Cs2AgGdCl6 (Fm-3m, No. 225) | r2SCAN+rVV10 | magnetisation: 0.27 T
TlAgFeBr4 (I-4, No. 82) | r2SCAN+U+rVV10 | magnetisation: 0.20 T
La3Sc2Ag3 (Immm, No. 71) | r²SCAN | magnetisation: 0.10 T | spin polarisation at Fermi level: -9 %
Rb3Cu2CoF9 (Cm, No. 8) | r2SCAN+U | magnetisation: 0.056 T
CdCr2(P2O7)2 (P-1, No. 2) | r2SCAN+U | magnetisation: 0.29 T
ordered Cs0.5Rb0.5OsO4 (C2/m, No. 12) | r2SCAN+rVV10 | magnetisation: 0.079 T
La4Y3 (I4/mmm, No. 139) | r²SCAN | magnetisation: 0.030 T | spin polarisation at Fermi level: 22 %
MnNiPdGa (F-43m) | r²SCAN | magnetisation: 0.99 T | spin polarisation at Fermi level: -40 %